Computed values

crystal	space group	functional	remark	result
Ac2HfO5	Pnma, No. 62	DFT-r2SCAN	-	net magnetic moment 0.00 μB per formula unit
CrAsTe	Pca21, No. 29	HSE12	-	magnetic moment per formula unit 3.0 μB
Ba4Mn3O10	Cmce	r2SCAN+U	-	net moment per formula unit 0.00 μB
Ba2Sc8ZrPd8Sb9S2	I-4m2, No. 119	DFT-PBEsol	-	magnetic moment 0.00 μB/formula unit
(HNO3)(XeF2)	Pnma, No. 62	r2SCAN+D4	-	net magnetic moment 0.00 μB per formula unit
Mg9Hg8Br18	P-3m1, No. 164	DFT-r2SCAN	-	total spin moment per formula unit 0.00 μB
Li2NiF4	I4/mmm, No. 139	r2SCAN+U	-	net moment 0.00 μB per formula unit
AlTi3N4	Pm-3m, No. 221	DFT-r2SCAN	-	net magnetic moment 0.00 μB/formula unit
Tc2As3	P-1, No. 2	DFT-HSE06	-	magnetic moment 0.00 μB per formula unit
Y4Sc3	C2/m, No. 12	DFT-r2SCAN	-	net moment per formula unit 0.00 μB
CuV2O6	P-1, No. 2	HSEsol	-	net moment 1.00 μB per formula unit
TaReS2Se2	P-6m2, No. 187	rev-vdW-DF2	-	total magnetic moment 0.37 μB per formula unit
Sr3Br2F4	I4/mmm, No. 139	DFT-HSE06	-	total magnetic moment 0.00 μB/formula unit
NiPt2F11	Ibam, No. 72	r2SCAN+U+rVV10	-	total spin moment per formula unit 3.00 μB
Cs4Na2Cu4CoAlF24	P1	r2SCAN+U	-	magnetic moment per formula unit 4.00 μB
K4MgZnO4	I222	DFT-HSE06	-	total magnetic moment 0.00 μB/formula unit
YSc3O6	P21/m, No. 11	r2SCAN+rVV10	-	total spin moment 0.00 μB/formula unit
CrTaO4	I-4m2	DFT-r2SCAN	another spin order may be lower	net magnetic moment 3.0 μB per formula unit
Bi6MoO12	R-3	DFT-r2SCAN	-	magnetic moment 0.00 μB per formula unit
Ga2Ge2O7	C2/m, No. 12	r2SCANh	-	magnetic moment per formula unit 0.00 μB
MoO3	P21/c, No. 14	r2SCAN+rVV10	-	net magnetic moment per formula unit 0.00 μB
Mo2Ag2NiAl3	P4mm	DFT-HSE06	another spin order may be lower	magnetic moment 1.82 μB per formula unit
Gd3AlO6	Cmc21, No. 36	DFT-r2SCAN	the magnetic order is undecided	magnetic moment 7.0 μB/formula unit
PCl3	P21, No. 4	r2SCAN+D4	-	total spin moment 0.00 μB/formula unit
Cr2N	P-31m, No. 162	DFT-r2SCAN	in its own antiferromagnetic order	net moment per formula unit 0.00 μB
TiCoAl2	P3m1	BLYP	another spin order may be lower	net magnetic moment per formula unit 0.58 μB
K3NpCl7	Cm, No. 8	r2SCAN+U	-	net magnetic moment 3.00 μB/formula unit
W7N	I4/m	DFT-r2SCAN	-	magnetic moment 0.00 μB/formula unit
Ca3AgO4	Pm-3m, No. 221	DFT-r2SCAN	-	magnetic moment 0.00 μB per formula unit
KMnSb	P4/nmm	DFT-PBEsol	-	total magnetic moment per formula unit 0.00 μB
La3Bi5O12	I-43m, No. 217	DFT-HSE06	-	net magnetic moment per formula unit 0.00 μB
Ag4CdSn	Amm2, No. 38	DFT-PBEsol	-	net magnetic moment 0.00 μB per formula unit